According to optB88-vdW, hexagonal NiSe (P63/mmc) has a unit cell volume of 62.56 Å³ and a number of formula units Z of 2.

At the r²SCAN level, GdCmS₃ (#62) shows a unit cell volume of 451.6 Å³, a number of atoms in the cell of 20 and a volume per atom of 22.58 Å³.